Crystal	Space group	Functional	Result
Y5Ni4AuSnSb4	I-4	r²SCAN	net magnetic moment per formula unit 0.00 μB
tetragonal Zr5Fe2Au	I4/mcm	r²SCAN	magnetic moment per formula unit 0.00 μB